* Zr<sub>2</sub>Ru<sub>5</sub>GeB<sub>2</sub> [P4/mbm]: r²SCAN lightness (L*) 75, a* 0.00, b* coordinate in CIELAB colour space -1, C*<sub>ab</sub> 1